DFT results

When monoclinic Ti3Mn5O16 in Cm is calculated with r²SCAN+U, the shortest Mn–O bond length is 1.88 Å and the shortest Ti–O bond length is 1.90 Å. When monoclinic CsNa2Cl3·2H2O in C2/c is calculated with DFT-r2SCAN, the band gap pressure coefficient is 172 meV/GPa, the calculated ∂E_g/∂(ln V) is -3.54 eV, the calculated direct-gap volume deformation potential a_V is -3.37 eV and the hydrostatic bulk modulus is 20.6 GPa. We ran r²SCAN+rVV10 on RbZnPS4 in P21/m and found that its formation energy from the elements is -0.80 eV per atom. When triclinic PbMg3SrN4 in P1 (Cm order with 46% unlike pairs) is calculated with DFT-HSE06 (remark: doubtful: a label or description may not fit the structure that was computed), the calculated energy gap is 1.46 eV. When tetragonal Al4Au3AgY2 in P-4m2 is calculated with DFT-r2SCAN, the λ is 0.40, the partial λ of the lowest three phonon branches relative to λ_tot is 20 %, the critical temperature for superconductivity is 0.23 K, the superconducting critical temperature T_c (anisotropic calculation) is 0.26 K, the McMillan T_c is 0.28 K and the T_c^AD is 0.29 K. When hexagonal CuGd3SiS7 in P63 is calculated with r²SCAN and HSE06 (remark: signs depend on the cell's orientation), the piezoelectric constant e14 is -0.07 C m⁻², the piezoelectric constant e15 is -0.26 C m⁻², the piezoelectric constant e31 is -0.44 C m⁻² and the piezoelectric constant e33 is 1.22 C m⁻². When La2MoO6 in I-42m is calculated with DFT-r2SCAN (remark: signs depend on the cell's orientation), the ionic Pockels tensor component r41^ion is 2.09 pm/V and the ionic Pockels tensor component r63^ion is 2.00 pm/V. We ran GW (G0W0@r²SCAN) on monoclinic Cd2HgSe3 in Cc and found that its calculated minimum vertical gap between the valence and conduction bands is 0.89 eV, its quasiparticle renormalization factor Z at the VBM is 0.71, its quasiparticle residue at the bottom of the conduction band is 0.74, its bandgap calculated with spin–orbit coupling (SOC) is 0.78 eV and its calculated direct band gap with SOC is 0.78 eV.